First-principles data

With r2SCAN, we obtain for Re10Ta5TiN24 [C2/m, #12] (remark: the magnetic order is undecided) a magnetic moment of 0.00 μB per formula unit.

With r²SCAN+rVV10, we obtain for As4Te4ICl3 [R3m, #160] a magnetic moment of 0.00 μB per formula unit.

With HSE06, we obtain for Al4Zn3O9 [R3m, #160] a magnetic moment of 0.00 μB per formula unit.

With r2SCAN, we obtain for Sr2Sc2B4O11 [P-1, #2] a magnetic moment of 0.00 μB per formula unit.

With r²SCAN+U, we obtain for VHfSrO5 [C2/c, #15] a magnetic moment of 1.00 μB per formula unit.

With r²SCAN+U, we obtain for V4O9 [C2/c, #15] (remark: the magnetic order is undecided) a magnetic moment of 2.00 μB per formula unit.

Calculations on NiPt2Fe [Cmmm, #65] with rev-vdW-DF2 yield a magnetic moment of 4.67 μB per formula unit.

With r²SCAN+U, we obtain for VCsO2 [Pnma, #62] a magnetic moment of 0.00 μB per formula unit.

With r2SCAN, we obtain for Al2Mn6NbTi3 [P3m1, #156] a magnetic moment of 0.23 μB per formula unit.

With PBEsol+SOC, we obtain for HgMn2Mg3Te6 [P3m1, #156] (remark: not the ground state) a magnetic moment of 9.98 μB per formula unit.

With r²SCAN+rVV10, we obtain for SnCsBr2Cl [Pnma, #62] a magnetic moment of 0.00 μB per formula unit.

Calculations on rhodium(IV) oxide [P42/mnm, #136] with r2SCAN yield a magnetic moment of 0.70 μB per formula unit.

With HSE06+D3, we obtain for GeS2 [P21/c] a magnetic moment of 0.00 μB per formula unit.

Calculations on LiIn3Al2As4Te2 [P-4m2] with r²SCAN+rVV10 yield a magnetic moment of 0.00 μB per formula unit.

With HSE06, we obtain for Al4Co [R-3m, #166] (remark: doubtful: the run may have ended in a false, metastable or unconverged electronic or spin state; another spin order may be lower) a magnetic moment of 1.45 μB per formula unit.

Calculations on tetragonal Fe2B [I4/mcm] with PBE yield a magnetic moment of 3.7 μB per formula unit.

With HSE06, we obtain for NpSb [Fm-3m] a magnetic moment of 3.94 μB per formula unit.

With r2SCAN, we obtain for Ag2NiY8 [C2/m, #12] a magnetic moment of 0.00 μB per formula unit.

With AM05, we obtain for Fe2BP3O12 [P63/m] (remark: in its own antiferromagnetic order) a magnetic moment of 0.00 μB per formula unit.

Calculations on CHF3 [R3m] with optB86b-vdW yield a magnetic moment of 0.00 μB per formula unit.

With r²SCAN+rVV10, we obtain for Rh7CrSe36Cl24 [P1, #1] (remark: the magnetic order is undecided) a magnetic moment of 3.00 μB per formula unit.

Calculations on RhMnCuSe4 [Imma, #74] with r2SCAN yield a magnetic moment of 3.05 μB per formula unit.

With HSEsol, we obtain for KSr3GeCl3 [Pm-3m] a magnetic moment of 0.00 μB per formula unit.

With r²SCAN+rVV10, we obtain for Cs4HgTe2I2 [I4/mmm] a magnetic moment of 0.00 μB per formula unit.

Calculations on HfFe5 [P63mc] with r2SCAN yield a magnetic moment of 11.92 μB per formula unit.

With r2SCAN, we obtain for CaZrMn4Si4 [C2/m] (remark: another spin order may be lower) a magnetic moment of 8.64 μB per formula unit.

With OFR2, we obtain for Co2FeB2 [P4/mbm] (remark: another spin order may be lower) a magnetic moment of 3.21 μB per formula unit.

With LDA, we obtain for Pt2Ni [P-3m1] (remark: other calculations of this phase find no net moment) a magnetic moment of 1.17 μB per formula unit.

Calculations on Tb6Ba10O15I8 [Pmmm, #47] with r²SCAN+rVV10 (remark: 4f moments left out) yield a magnetic moment of 0.00 μB per formula unit.

Calculations on AuRhHf [P4/nmm, #129] with r2SCAN yield a magnetic moment of 0.00 μB per formula unit.

With r2SCAN, we obtain for TlMg2Y3 [P-3m1, #164] a magnetic moment of 0.00 μB per formula unit.

With HSE06, we obtain for BaGe7N10 [Pc, #7] a magnetic moment of 0.00 μB per formula unit.